Computed values

1. triclinic C16H18N2O (space group P-1): r²SCAN+rVV10 principal EFG component Vzz at the O site 16.5 ×10²¹ V/m², asymmetry parameter of the electric field gradient at O 0.54, size of the O NMR quadrupolar coupling CQ 10.2 MHz, highest pure quadrupole resonance frequency of oxygen 2.92 MHz
2. monoclinic Mg5Zr (space group C2/m): r2SCAN meta-GGA principal EFG component Vzz at the Zr site 1.50 ×10²¹ V/m², asymmetry parameter of the electric field gradient at Zr 0.30, size of the Zr NMR quadrupolar coupling CQ 6.39 MHz, highest pure quadrupole resonance frequency of zirconium 1.88 MHz
3. orthorhombic Ca2ZrS4 (space group Pbam): r2SCAN meta-GGA principal EFG component Vzz at the Ca site 2.15 ×10²¹ V/m², asymmetry parameter of the electric field gradient at Ca 0.71, size of the Ca NMR quadrupolar coupling CQ 2.12 MHz, highest pure quadrupole resonance frequency of calcium 0.431 MHz, principal EFG component Vzz at the Zr site -6.36 ×10²¹ V/m², asymmetry parameter of the electric field gradient at Zr 0.31
4. Nb3CrGa2C2 (space group P3m1): r2SCAN meta-GGA principal EFG component Vzz at the Cr site 0.52 ×10²¹ V/m², asymmetry parameter of the electric field gradient at Cr 0.00, size of the Cr NMR quadrupolar coupling CQ 1.88 MHz, highest pure quadrupole resonance frequency of chromium 0.938 MHz
5. trigonal HfRh2P2 (space group P-3m1): r2SCAN meta-GGA principal EFG component Vzz at the P site 0.04 ×10²¹ V/m²
6. monoclinic CaEu2MoO6 (space group P2_1/c): r2SCAN meta-GGA principal EFG component Vzz at the Ca site -0.84 ×10²¹ V/m², asymmetry parameter of the electric field gradient at Ca 0.84, size of the Ca NMR quadrupolar coupling CQ 0.827 MHz, highest pure quadrupole resonance frequency of calcium 0.164 MHz, principal EFG component Vzz at the Mo site -3.63 ×10²¹ V/m², asymmetry parameter of the electric field gradient at Mo 0.46
7. cubic Cs2PbCdF6 (space group Fm-3m): r2SCAN meta-GGA principal EFG component Vzz at the Cs site 0.00 ×10²¹ V/m², principal EFG component Vzz at the Pb site 0.00 ×10²¹ V/m², principal EFG component Vzz at the Cd site 0.00 ×10²¹ V/m², principal EFG component Vzz at the F site 6.20 ×10²¹ V/m², asymmetry parameter of the electric field gradient at F 0.00
8. Mn3B7O13I (space group F-43c): r²SCAN+U principal EFG component Vzz at the Mn site 9.33 ×10²¹ V/m², asymmetry parameter of the electric field gradient at Mn 0.00, size of the Mn NMR quadrupolar coupling CQ 74.5 MHz, highest pure quadrupole resonance frequency of manganese 22.3 MHz, principal EFG component Vzz at the I site -0.47 ×10²¹ V/m², asymmetry parameter of the electric field gradient at I 0.00
9. tetragonal Sc6HfIn (space group P4/mmm): r2SCAN meta-GGA principal EFG component Vzz at the Hf site 0.46 ×10²¹ V/m², asymmetry parameter of the electric field gradient at Hf 0.00, size of the Hf NMR quadrupolar coupling CQ 37.4 MHz, highest pure quadrupole resonance frequency of hafnium 8.02 MHz, principal EFG component Vzz at the In site 6.54 ×10²¹ V/m², asymmetry parameter of the electric field gradient at In 0.00
10. orthorhombic Lu(HSeO3)(SeO3)·2H2O (space group P2_12_12_1): r²SCAN+rVV10 principal EFG component Vzz at the Lu site -4.77 ×10²¹ V/m², asymmetry parameter of the electric field gradient at Lu 0.41, size of the Lu NMR quadrupolar coupling CQ 402 MHz, highest pure quadrupole resonance frequency of lutetium 84.7 MHz
11. orthorhombic CaFeGaO4 (space group Cmcm): r²SCAN+U principal EFG component Vzz at the Ga site 5.78 ×10²¹ V/m², asymmetry parameter of the electric field gradient at Ga 0.71, size of the Ga NMR quadrupolar coupling CQ 23.9 MHz, highest pure quadrupole resonance frequency of gallium 12.9 MHz
12. sulvanite-type Cu3VTe4 (space group P-43m): r²SCAN+rVV10 principal EFG component Vzz at the Cu site -1.57 ×10²¹ V/m², asymmetry parameter of the electric field gradient at Cu 0.00, size of the Cu NMR quadrupolar coupling CQ 8.33 MHz, highest pure quadrupole resonance frequency of copper 4.16 MHz, principal EFG component Vzz at the V site 0.00 ×10²¹ V/m², principal EFG component Vzz at the Te site -5.81 ×10²¹ V/m²